DFT results

PBEsol run on MgAgZn2 (I4/mmm) finished: bulk resistivity at room temperature = 6.8 μΩ cm
r2SCAN run on InNi2La (Pmma) finished: bulk resistivity at room temperature = 33.0 μΩ cm
r2SCAN run on Ti3MoSi2 (Fmm2) finished: bulk resistivity at room temperature = 41.5 μΩ cm
r2SCAN run on AlAg3Y4 (P4/mmm) finished: bulk resistivity at room temperature = 42.0 μΩ cm
PBEsol run on TaLaSi (P4/nmm) finished: bulk resistivity at room temperature = 37.8 μΩ cm
r2SCAN run on AlNi2Sc (P63/mmc) finished: bulk resistivity at room temperature = 24.6 μΩ cm
r2SCAN run on NbPtSi (P4/nmm) finished: bulk resistivity at room temperature = 35.4 μΩ cm
r2SCAN run on Al7Cu2Y2La (R-3m) finished: bulk resistivity at room temperature = 24.0 μΩ cm